Compound & Symmetry & Theory & Result \\
\hline
YPt2Si2 & P4/nmm & DFT (r2SCAN) & resistivity times mean free path along worst axis 20.2 ×10⁻¹⁶ Ω m² \\
LaPd2In & P63/mmc & DFT (r2SCAN) & resistivity times mean free path along worst axis 22.8 ×10⁻¹⁶ Ω m² \\
Ni3PtGe4 & Pm & DFT (r2SCAN) & resistivity times mean free path along worst axis 19.6 ×10⁻¹⁶ Ω m² \\
Mg6PdIn3 & P21/m, #11 & DFT (r2SCAN) & resistivity times mean free path along worst axis 17.8 ×10⁻¹⁶ Ω m² \\
Mg3RhSn2 & Immm & DFT (r2SCAN) & resistivity times mean free path along worst axis 30.8 ×10⁻¹⁶ Ω m² \\
CePdCd & P-62m, #189 & DFT (r2SCAN) & resistivity times mean free path along worst axis 23.1 ×10⁻¹⁶ Ω m²; spin polarisation of current -16 % \\
Ir2In2B & Immm, #71 & DFT (r2SCAN) & resistivity times mean free path along worst axis 23.4 ×10⁻¹⁶ Ω m² \\
Ca2MgAg & P4/mmm, #123 & DFT (r2SCAN) & resistivity times mean free path along worst axis 11.8 ×10⁻¹⁶ Ω m² \\
La6Mg5Al & Cmmm, #65 & DFT (r2SCAN) & resistivity times mean free path along worst axis 30.7 ×10⁻¹⁶ Ω m² \\
Hf4C2SbP & P-6m2, #187 & DFT (r2SCAN) & resistivity times mean free path along worst axis 105 ×10⁻¹⁶ Ω m² \\
CaAuGa & P-6m2, #187 & DFT (r2SCAN) & resistivity times mean free path along worst axis 12.8 ×10⁻¹⁶ Ω m² \\
LaNb6Sn5 & R-3m & DFT (r2SCAN) & resistivity times mean free path along worst axis 110 ×10⁻¹⁶ Ω m² \\
Ca3PdZn8 & R-3m, #166 & DFT (r2SCAN) & resistivity times mean free path along worst axis 17.4 ×10⁻¹⁶ Ω m² \\
Ti2MoB2 & P4/mbm & DFT (r2SCAN) & resistivity times mean free path along worst axis 13.3 ×10⁻¹⁶ Ω m² \\
CeAu4Zn2 & I4/mmm & DFT (r2SCAN) & resistivity times mean free path along worst axis 15.4 ×10⁻¹⁶ Ω m² \\
Sr5Ag2Sn & I4/mcm & DFT (r2SCAN) & resistivity times mean free path along worst axis 52.5 ×10⁻¹⁶ Ω m² \\
PuCoBC & P4/nmm, #129 & DFT (r2SCAN) & resistivity times mean free path along worst axis 34.1 ×10⁻¹⁶ Ω m²; spin polarisation of current -46 % \\
Mn2IrGa & P4/mmm, #123 & DFT (r2SCAN) & resistivity times mean free path along worst axis 18.0 ×10⁻¹⁶ Ω m² \\
Mg5InAl & P4/mmm, #123 & DFT (r2SCAN) & resistivity times mean free path along worst axis 14.1 ×10⁻¹⁶ Ω m² \\
CoNi & I41/amd, #141 & DFT (r2SCAN) & resistivity times mean free path along worst axis 6.86 ×10⁻¹⁶ Ω m²; spin polarisation of current 49 % \\
In3Ga8Al3 & Immm, #71 & DFT (r2SCAN) & resistivity times mean free path along worst axis 13.7 ×10⁻¹⁶ Ω m² \\
Pd9SnSb2 & P4/mmm, #123 & DFT (r2SCAN) & resistivity times mean free path along worst axis 24.0 ×10⁻¹⁶ Ω m² \\
Yb5Au3 & I4/mcm, #140 & DFT (r2SCAN) & resistivity times mean free path along worst axis 30.8 ×10⁻¹⁶ Ω m² \\
LaRhCu & Imma, #74 & DFT (r2SCAN) & resistivity times mean free path along worst axis 22.3 ×10⁻¹⁶ Ω m² \\
SmRuGe & P4/nmm, #129 & DFT (r2SCAN) & resistivity times mean free path along worst axis 17.7 ×10⁻¹⁶ Ω m² \\
La2AgZn3Al4 & P-4m2, #115 & DFT (r2SCAN) & resistivity times mean free path along worst axis 20.8 ×10⁻¹⁶ Ω m² \\
Fe2Rh3Si & Cmmm, #65 & DFT (r2SCAN) & resistivity times mean free path along worst axis 21.3 ×10⁻¹⁶ Ω m²; spin polarisation of current 54 % \\
LaTiP2 & R-3m, #166 & DFT (r2SCAN) & resistivity times mean free path along worst axis 16.7 ×10⁻¹⁶ Ω m² \\
Mg14ZnGa & Amm2 & DFT (r2SCAN) & resistivity times mean free path along worst axis 14.3 ×10⁻¹⁶ Ω m² \\
Y2In3Sn & Pmm2, #25 & DFT (r2SCAN) & resistivity times mean free path along worst axis 34.6 ×10⁻¹⁶ Ω m² \\
Ca4Pt3 & R-3m, #166 & DFT (r2SCAN) & resistivity times mean free path along worst axis 29.1 ×10⁻¹⁶ Ω m² \\
rutile CrO2 & - & r²SCAN+U & resistivity times mean free path along worst axis 48.6 ×10⁻¹⁶ Ω m²; spin polarisation of current 100 % \\